In<sub>2</sub>Se<sub>3</sub> (P-3m1) was studied in r²SCAN+rVV10, where its total magnetic moment equals 0.00 μB per formula unit.

Within DFT (r2SCAN), CoPt<sub>3</sub>O<sub>6</sub> (P2<sub>1</sub>/m) is found to have a magnetic moment of 0.00 μB per formula unit.